Compound & Space group & Functional & Result \\
\hline
Ni$_3$PdGe$_4$ & P2$_1$/m, monoclinic & DFT-r2SCAN & volume of the unit cell 224.5 Å³; number of atoms in the cell 16 \\
Co$_3$Ni$_3$Cd$_2$N$_2$ & Pmmm, orthorhombic & PET-OMat-S (machine-learned potential) & volume of the unit cell (10 atoms) 114.6 Å³ \\
Pb$_3$F$_4$Br$_2$ & P-3m1, trigonal & DFT-r2SCAN & volume of the unit cell (9 atoms) 211.6 Å³ \\
zirconium monogermanide (ZrGe) & Cmcm, orthorhombic & DFT (LDA) & volume of the unit cell (8 atoms) 142.7 Å³ \\
SiPb & Pm-3m & SevenNet-l3i5 (machine-learned potential) & volume of the unit cell (Z = 1) 47.94 Å³ \\
Pt$_2$In & P6$_3$/mmc, hexagonal & PET-OMat-S (machine-learned potential) & volume of the unit cell (Z = 2) 104.0 Å³ \\
CuPt-ordered Ga$_2$PAs & R3m, rhombohedral & DFT-PBEsol & volume of the unit cell (hexagonal axes, 12 atoms) 261.6 Å³ \\
cubic boron arsenide & - & PET-OMAD-S (machine-learned potential) & volume of the unit cell 109.1 Å³; number of atoms in the cell 8 \\
NaLaRhH6 & Pmmm & r²SCAN+rVV10 & volume of the unit cell (9 atoms) 95.85 Å³; volume per atom 10.65 Å³ \\
C$_{28}$H$_{26}$N$_4$O$_8$ & P-1, triclinic & r²SCAN+rVV10 & volume of the unit cell 583.4 Å³; number of atoms in the cell 66; volume per atom 8.840 Å³ \\
digadolinium carbide (Gd$_2$C) & R-3m, rhombohedral & DFT-HSE06 & volume of the unit cell (hexagonal axes, 9 atoms) 215.6 Å³ \\
Mg$_3$CuGa$_3$Ge$_2$ & P-62m, hexagonal & DFT-r2SCAN & volume of the unit cell 156.5 Å³; number of formula units Z 1; volume per atom 17.39 Å³ \\
CuZn$_2$InSe$_4$ & Fmm2, orthorhombic & DFT-r2SCAN & volume of the unit cell (Z = 4) 757.1 Å³ \\
Sc3Se2S & Cmcm & r²SCAN-L & volume of the unit cell 473.5 Å³; number of formula units Z 4 \\
Ga$_3$PAsSb & Imm2, orthorhombic & PET-OMAD-S+D3(BJ) (machine-learned potential) & volume of the unit cell (12 atoms) 273.9 Å³ \\
BiCdO$_2$Cl & P4mm, tetragonal & r²SCAN+rVV10 & volume of the unit cell 100.1 Å³; number of formula units Z 1 \\